DFT results

* sulvanite-type VCu3Te4 (P-43m, cubic), tellurium self-interstitial (Te_i): r2SCAN+rVV10 with HSE06 band edges (remark: further charges may be stable) emission linewidth at 300 K for hole capture by the -1 charge state 0.17 eV